Calculated properties

MACE-MPA-0 (machine-learned potential) gives monoclinic La2LuScO6 (Pm) a cell volume (Z = 1) of 165.5 Å³.
SG4 predicts that CaLaGaSn (Amm2) has a unit-cell volume (8 atoms) of 227.4 Å³.
WC predicts that tetragonal AlInP2 (P-4m2) has a cell volume V of 91.03 Å³, a number of formula units Z of 1 and a volume per atom of 22.76 Å³.
r²SCAN gives monoclinic K2NaFe3Se4 (C2) a volume of the unit cell (Z = 2) of 478.0 Å³ and a volume per atom of 23.90 Å³.
r²SCAN gives BiMoO4 (P2/c) a volume of the conventional unit cell (Z = 2) of 156.1 Å³.
MACE-MPA-0 (machine-learned potential) gives spinel MgRh2O4 a volume of the unit cell of 649.6 Å³, a number of atoms in the cell of 56 and a volume per atom of 11.60 Å³.
PBE+D3(BJ) predicts that trigonal In4Al3GaS2Se6 (P3m1) has a unit-cell volume of 413.9 Å³ and a number of formula units Z of 1.
PET-OMat-S (machine-learned potential) gives orthorhombic ZrTiPdPtSi2 (I212121) a unit-cell volume (Z = 4) of 431.7 Å³ and a volume per atom of 17.99 Å³.
r2SCAN+rVV10 gives Nb2S5 (C2/m) a cell volume of 565.0 Å³ and a number of atoms in the cell of 28.
r²SCAN gives cubic NbO (niobium monoxide) (Pm-3m) a cell volume V of 75.00 Å³, a number of atoms in the cell of 6 and a volume per atom of 12.50 Å³.
PBEsol gives GdIr2Si2 (I4/mmm) a unit cell volume (10 atoms) of 162.9 Å³ and a volume per atom of 16.29 Å³.
vdW-DF-cx predicts that Sc2Zn (Cmcm) has a cell volume V of 236.4 Å³, a number of atoms in the cell of 12 and a volume per atom of 19.70 Å³.
r²SCAN gives ZnIn (Pm-3m) a volume of the conventional unit cell of 41.16 Å³ and a number of atoms in the cell of 2.
PBEsol gives ZrTiCr4 (P-3m1) a conventional cell volume of 165.6 Å³, a number of formula units Z of 2 and a volume per atom of 13.80 Å³.
r2SCAN0 predicts that rhombohedral AcSc7In8F48 (R-3) has a unit cell volume (hexagonal axes) of 3101 Å³ and a number of formula units Z of 3.
r²SCAN predicts that tetragonal Sr3Al (P4/mmm) has a volume of the conventional unit cell (Z = 1) of 172.7 Å³.